BEEF-vdW gives the Fe-Ni compound Fe₂Ni [#71] a net moment of 1.94 μB/atom. HSE06 hybrid DFT gives Bi on Ga's site in Bi25GaO39 [P1] (remark: further charges may be stable) a transition level above valence band (+2/+1) of 1.33 eV, a transition level below conduction band (+2/+1) of 2.10 eV, a transition level above valence band (+1/0) of 1.38 eV and a transition level below conduction band (+1/0) of 2.04 eV. SevenNet-l3i5 (machine-learned potential) gives Heusler HfPd₂Sn (-0.8% equibiaxial strain in (001)) an energy relative to the unstrained cell of -0.169 meV/atom and a mean in-plane stress, positive in tension of 0.182 GPa. BLYP predicts that the Hf-Ir-Ag-Au compound Hf₈Ir₂AgAu [#139] has a calculated band gap of 0.00 eV. GAM predicts that the Fe-Pt-Pd-Ni compound Fe₅PtPdNi [#74] (remark: doubtful: it includes the strain energy of another functional's geometry) has an energy relative to the Amm2 order of -0.597 meV/atom. r2SCAN meta-GGA predicts that the lithium lanthanum ruthenium oxide LiLa₂RuO₆ [#14] (at T = 300 K) has a cubic forces at classical thermal displacements percent of harmonic of 16, a four phonon percent of heat carrying phonons scattering of 5 and a tunnelling percent of conductivity of 11. r2SCAN + spin-orbit coupling gives Li₂Ge₄O₉ [#29] a valence spin splitting of 0.00 meV and a conduction spin splitting of 0.00 meV. r2SCAN meta-GGA gives the (110) face of yttrium germanide YGe₂ [#65] (Ge termination above Ge and Ge) a work function of 4.91 eV.